Calculated properties

triclinic PdSi3P2 (P1) | DFT (r2SCAN) | distance to the next valence band: 0.25 eV
CsHo2Ag3Te5 (Cmcm) | r²SCAN+rVV10 | rms displacement along one axis at 298 K (Cs): 0.140 Å | rms displacement along one axis at 298 K (Ag): 0.151 Å | rms displacement along one axis at 298 K (Ho): 0.112 Å | rms displacement along one axis at 298 K (Te): 0.112 Å
Pd6CoAl2 (Fmmm) | DFT-PBEsol | net moment: 0.24 μB/atom
a-Ta28.57O71.43 (at.%), Fe interstitial, site-to-site average | hybrid DFT (HSE06) (remark: this method failed its lab check; a learned potential made the glass; only 2 of 6 sites gave a value) | effective correlation energy U (charge +3): 1.27 eV